Computed values

Gd0.625Sc0.375AlO3 (Pnma), random alloy
functional: r2SCAN
mean nearest neighbour distances (Gd–O): 2.42 Å
mean nearest neighbour distances (Sc–O): 2.32 Å

Zn0.75Mn0.25S (F-43m), random alloy
functional: r2SCAN
mean nearest neighbour distances (Zn–S): 2.34 Å
mean nearest neighbour distances (Mn–S): 2.40 Å